tetragonal Al3MoRu2 (space group P4/mmm) was studied in SevenNet-0 (machine-learned potential), where its conventional cell volume (6 atoms) equals 85.19 Å³.
Within PBE, Hf3CrC2N2 (space group P4mm) is found to have a volume of the conventional unit cell of 92.96 Å³ and a number of formula units Z of 1.
monoclinic AsSeS (space group C2/m) was studied in r²SCAN+rVV10, where its unit-cell volume equals 271.8 Å³ and its number of formula units Z equals 4.
tetragonal LaAg2Al2 (space group P4/nmm) was studied in r2SCAN, where its cell volume V equals 213.4 Å³ and its number of formula units Z equals 2.
rhombohedral BaPaAs2 (space group R-3m) was studied in r²SCAN+rVV10, where its cell volume V (hexagonal axes) equals 360.4 Å³ and its number of atoms in the cell equals 12.
Within r2SCAN, MnAs2 (space group Pa-3) is found to have a conventional cell volume (Z = 4) of 222.8 Å³ and a volume per atom of 18.57 Å³.
Within HSE06, monoclinic Nb3WCo2Si4 (space group C2) is found to have a conventional cell volume (20 atoms) of 271.1 Å³ and a volume per atom of 13.55 Å³.
Within r2SCAN, monoclinic PdIrO4 (space group P2/m) is found to have a unit-cell volume of 64.02 Å³ and a number of formula units Z of 1.
Within HSE12, rhombohedral KRhSe2 (space group R3m) is found to have a cell volume V (hexagonal axes) of 273.3 Å³, a number of formula units Z of 3 and a volume per atom of 22.78 Å³.
tetragonal Hf2N (dihafnium nitride) (space group I41/amd) was studied in HSE06, where its volume of the conventional unit cell equals 187.0 Å³ and its number of atoms in the cell equals 12.
Within HSE06, rhombohedral TlSiP (space group R3m) is found to have a volume of the unit cell (hexagonal axes, Z = 6) of 441.0 Å³ and a volume per atom of 24.50 Å³.
monoclinic Li10Mg2O7 (space group C2/m) was studied in HSE06, where its unit cell volume (38 atoms) equals 346.6 Å³.